r²SCAN+U+rVV10 gives LiCaMgFeO4 (P21/m) a formation enthalpy of -2.5 eV atom⁻¹.
vdW-DF-cx gives cadmium phosphorus triselenide (R-3) a formation enthalpy of -0.3 eV atom⁻¹.
DFT-r2SCAN gives PdAuGa2 (P21/m) a formation enthalpy of -0.3 eV atom⁻¹.
DFT-r2SCAN gives LiSr4GdAg6(AsO4)6 (P-1) a formation enthalpy of -1.8 eV atom⁻¹.
r²SCAN+U predicts that ScVSbO6 (C2/c) has a formation enthalpy of -2.5 eV atom⁻¹.
DFT-r2SCAN gives BaCaZnSn (F-43m) a formation enthalpy of -0.5 eV atom⁻¹.
DFT-r2SCAN predicts that La4As2SbBi (P2/m) has a formation enthalpy of -1.6 eV atom⁻¹.
DFT-PBEsol gives VMnCo6 (P-6m2) a formation enthalpy of -0.1 eV atom⁻¹.